When Co3FeSe4 [Cm] is calculated with r2SCAN, the degree of transport spin polarisation is 100 %.
When Y5BiTe4 [I4/mmm, #139] is calculated with HSE06, the calculated band gap is 0.00 eV.